First-principles data

At the DFT-r2SCAN level, BaFeCo$_{8}$Si$_{4}$ in #140 shows a total spin moment per formula unit of 11.85 μB.
At the r²SCAN+U+rVV10 level, Rb$_{2}$FeCl$_{5}$ in #8 shows a net moment of 0.00 μB/formula unit.
According to DFT-r2SCAN, TaFe$_{2}$Ir in #123 has a magnetic moment of 0.00 μB/formula unit.
According to DFT-PBE, FeNi$_{3}$B$_{4}$ in #6 (remark: another spin order may be lower) has a total spin moment per formula unit of 0.95 μB.
At the BLYP level, Co$_{3}$Ni$_{2}$Cu in #156 (remark: another spin order may be lower) shows a net moment per formula unit of 6.00 μB.
According to DFT-r2SCAN, Mg$_{2}$IrO$_{4}$ in #74 has a magnetic moment per formula unit of 0.00 μB.
At the DFT-r2SCAN level, ScHfFeRh in #99 shows a total magnetic moment of 0.00 μB/formula unit.
At the DFT-r2SCAN level, LiAsO3 in Fddd shows a net moment per formula unit of 0.00 μB.